{"formula": "(0001) Ni3Sn-type AlLa3 surface", "case": "outermost layer AlLa3, subsurface AlLa3", "xc": "r²SCAN", "displacement of surface lanthanum atoms away from the middle of the slab [Å]": -0.01, "displacement of surface aluminum atoms away from the middle of the slab [Å]": -0.11}
{"formula": "Ba5Sb4", "sg": "Cmce", "case": "Ge_{Sb}, at (0, 0.11, 0.61), Wyckoff 8f, defect E_form minimized over allowed chemical potentials", "xc": "r²SCAN+rVV10 with HSE06 band edges", "remark": "further charges may be stable", "defect formation energy of the 0 charge state for EF at the valence band edge [eV]": 0.55, "defect formation energy of the -1 charge state for EF at the valence band edge [eV]": 0.67}
{"formula": "Pd2Ti", "sg": "I4/mmm", "xc": "r²SCAN", "PDOS(EF) of titanium 3d orbitals per eV per atom of Ti": 0.97, "PDOS(EF) of palladium 4d orbitals per eV per atom of Pd": 0.19}
{"formula": "strontium pyrophosphate", "sg": "C2/m", "xc": "r²SCAN", "formation energy [eV atom⁻¹]": -2.95}